compound, space group, method, remark, result
cubic RbKCd2F6, Fm-3m, MACE-MPA-0+D3(BJ) (machine-learned potential), -, conventional cell volume 712.4 Å³; number of formula units Z 4
tetragonal HfTi3O8, P422, MACE-MPA-0 (machine-learned potential), -, conventional cell volume (12 atoms) 121.4 Å³
hexagonal TiBC, P63/mmc, LDA, -, conventional cell volume (Z = 2) 46.45 Å³; volume per atom 7.741 Å³
tetragonal CaMgSn, P4/nmm, PET-OMAD-S (machine-learned potential), -, conventional cell volume 160.1 Å³; number of formula units Z 2
Ti4Ag3AuZn8, I4/mmm, MACE-MPA-0 (machine-learned potential), -, conventional cell volume (32 atoms) 518.0 Å³
cubic BAs, F-43m, PBE+D3, -, conventional cell volume 110.2 Å³; number of atoms in the cell 8; volume per atom 13.77 Å³
hexagonal Sr3Ca3As4P2, P-62m, LDA, -, conventional cell volume 314.1 Å³; number of formula units Z 1
ScAu, Pm-3m, revTPSS, -, conventional cell volume (2 atoms) 38.16 Å³
Al2ZrO5, Cmcm, PBEsol, -, conventional cell volume 356.0 Å³; number of formula units Z 4
tetragonal Cs4CaPbSn2Br12, I4/mmm, PET-OMAD-S (machine-learned potential), -, conventional cell volume (40 atoms) 1534 Å³
trigonal CaZn2N2, P-3m1, PET-OMAD-S (machine-learned potential), -, conventional cell volume 60.29 Å³; number of atoms in the cell 5; volume per atom 12.06 Å³
Sc2TiZnN, P4/mmm, N12, -, conventional cell volume (Z = 1) 76.86 Å³
rhombohedral YInO3, R-3c, r2SCAN, -, "conventional cell volume (hexagonal axes, 30 atoms) 396.6 Å³; volume per atom 13.22 Å³"
triclinic Na3LiH4Se4, P1, PBEsol, -, conventional cell volume 270.8 Å³; number of formula units Z 1
trigonal Ca2In2Se5, P-3m1, r2SCAN+rVV10, -, conventional cell volume 255.3 Å³; number of formula units Z 1
tetragonal WPd8, I4/mmm, r2SCAN, -, conventional cell volume (Z = 2) 268.7 Å³
tetragonal Ti4Zn, I4/mmm, optPBE-vdW, -, conventional cell volume 166.7 Å³; number of formula units Z 2
tetragonal BaSrZrTiO6, I-4, rigid-ion Morse (force field), doubtful, conventional cell volume 268.7 Å³; number of formula units Z 2; volume per atom 13.44 Å³
hexagonal Mg2TiZn6, P6/mmm, BEEF-vdW, -, conventional cell volume 149.6 Å³; number of atoms in the cell 9
triclinic Mg2In6Sn, P-1, r2SCAN, -, conventional cell volume 227.1 Å³; number of formula units Z 1
tetragonal VW8, I4/mmm, BEEF-vdW, -, conventional cell volume 286.1 Å³; number of formula units Z 2
tetragonal Ba2TiSnO6, P4/mmm, r2SCAN, -, conventional cell volume (10 atoms) 134.6 Å³
orthorhombic La3CuO2S3, Pnma, r2SCAN, -, conventional cell volume 695.9 Å³; number of formula units Z 4
triclinic H2PO2Cl, P1, r2SCAN+D4, -, conventional cell volume (12 atoms) 177.8 Å³